At the EAM (force field) level, purple plague (AuAl2) (-0.8% equibiaxial strain in (110)) shows a frequency of the lowest Γ-point optical mode (negative values denote imaginary frequencies) of 158.4 cm⁻¹. According to DFT (r2SCAN), beta-silver iodide (P = 1 GPa) has a frequency of the lowest Γ-point optical mode (negative values denote imaginary frequencies) of 14.15 cm⁻¹. At the DFT (PBEsol) level, GaN (gallium nitride) (+1.6% equibiaxial strain in (11-20)) shows a frequency of the lowest Γ-point optical mode (negative values denote imaginary frequencies) of 135.4 cm⁻¹, a mean electronic dielectric constant ε∞ of 6.010 and an isotropically averaged refractive index n(λ → ∞) of 2.451. In the lab, unstrained GaN (P63mc) shows an electronic permittivity of 5.35. In the lab, unstrained GaN (wurtzite, P63mc) shows a refractive index of 2.4 (at 555 nm, 300 K). At the PET-OMat-S (machine-learned potential) level, gray tin (tin) (uniaxial [111] strain of -1%) shows a frequency of the lowest Γ-point optical mode (negative values denote imaginary frequencies) of 178.3 cm⁻¹. According to SevenNet-l3i5 (machine-learned potential), Be3 Ca1 O8 in R-3 has a frequency of the lowest Γ-point optical mode (negative values denote imaginary frequencies) of -200.3 cm⁻¹. According to DFT (PBE), Al1 Ga1 N3 Sc1 in P3m1 has a frequency of the lowest Γ-point optical mode (negative values denote imaginary frequencies) of 142.6 cm⁻¹. At the PET-OMat-S+D3(BJ) (machine-learned potential) level, Ga3 In2 N5 in R3m shows a frequency of the lowest Γ-point optical mode (negative values denote imaginary frequencies) of 60.87 cm⁻¹. At the DFT (r2SCAN) level, Al3 Co1 Cu1 in P3m1 shows a frequency of the lowest Γ-point optical mode (negative values denote imaginary frequencies) of 186.9 cm⁻¹. At the DFT (PBEsol) level, Cu2 Ge1 in P4/nmm shows a frequency of the lowest Γ-point optical mode (negative values denote imaginary frequencies) of 78.03 cm⁻¹. At the DFT (PBEsol) level, antifluorite magnesium stannide (lattice fixed to that of Mg2Pb) shows a frequency of the lowest Γ-point optical mode (negative values denote imaginary frequencies) of 178.3 cm⁻¹. According to DFT (PBEsol), half-Heusler TiNiGe in F-43m has a frequency of the lowest Γ-point optical mode (negative values denote imaginary frequencies) of 245.9 cm⁻¹, a mean electronic dielectric constant ε∞ of 21.69, an average lattice thermal conductivity at 300 K of 24.50 W m⁻¹ K⁻¹, an average lattice thermal conductivity of the isotopically pure crystal at 300 K of 27.44 W m⁻¹ K⁻¹, an isotropically averaged refractive index n(λ → ∞) of 4.657 and a birefringence (ne − no) of 0.000. According to DFT-LDA, AgAlGe in F-43m has a frequency of the lowest Γ-point optical mode (negative values denote imaginary frequencies) of 118.0 cm⁻¹. At the EAM (force field) level, Ag1 Al5 in P2/m shows a frequency of the lowest Γ-point optical mode (negative values denote imaginary frequencies) of 80.02 cm⁻¹. According to DFT (PBEsol), Al1 Ga1 P2 in R3m (+1.5% equibiaxial strain in (0001)) has a frequency of the lowest Γ-point optical mode (negative values denote imaginary frequencies) of 90.69 cm⁻¹. At the Tersoff (force field) level, zinc-blende SiGe (-2.4% (001) biaxial strain, out-of-plane dimension fixed) shows a frequency of the lowest Γ-point optical mode (negative values denote imaginary frequencies) of 467.2 cm⁻¹. According to DFT (PBEsol), GaAlSb2 in P-4m2 has a frequency of the lowest Γ-point optical mode (negative values denote imaginary frequencies) of 56.78 cm⁻¹, an average lattice thermal conductivity at 300 K of 33.45 W m⁻¹ K⁻¹, a κph(300 K) perpendicular to the c axis of 34.55 W m⁻¹ K⁻¹, a κph ∥ c at 300 K of 31.27 W m⁻¹ K⁻¹ and an average lattice thermal conductivity of the isotopically pure crystal at 300 K of 34.20 W m⁻¹ K⁻¹. At the DFT (PBE) level, B1 In2 P3 in I-4m2 shows a frequency of the lowest Γ-point optical mode (negative values denote imaginary frequencies) of 53.82 cm⁻¹. At the PET-OMAD-S (machine-learned potential) level, hexagonal close-packed lutetium (uniaxial [0001] strain of -2%) shows a frequency of the lowest Γ-point optical mode (negative values denote imaginary frequencies) of 67.91 cm⁻¹. According to DFT (r2SCAN), Y2C (diyttrium carbide) in R-3m (uniaxial [0001] strain of -3%) has a frequency of the lowest Γ-point optical mode (negative values denote imaginary frequencies) of 130.6 cm⁻¹. According to PET-OMAD-S (machine-learned potential), double hexagonal close-packed lanthanum (remark: doubtful: it relaxed to a cell whose proportions differ from the given one's by over 8%) has a frequency of the lowest Γ-point optical mode (negative values denote imaginary frequencies) of -40.13 cm⁻¹. At the DFT (PBEsol) level, Rh1 Ru1 Ta1 Ti1 in P4mm shows a frequency of the lowest Γ-point optical mode (negative values denote imaginary frequencies) of 103.5 cm⁻¹. At the PET-OMat-S (machine-learned potential) level, C1 N2 Ti2 V1 in P3m1 shows a frequency of the lowest Γ-point optical mode (negative values denote imaginary frequencies) of 126.1 cm⁻¹. At the DFT (PBEsol) level, Nb1 P2 Ta1 in P-6m2 shows a frequency of the lowest Γ-point optical mode (negative values denote imaginary frequencies) of 189.2 cm⁻¹. At the DFT (PBEsol) level, C3 Si1 in P3m1 shows a frequency of the lowest Γ-point optical mode (negative values denote imaginary frequencies) of 318.3 cm⁻¹, a mean electronic dielectric constant ε∞ of 7.329 and an isotropically averaged refractive index n(λ → ∞) of 2.707.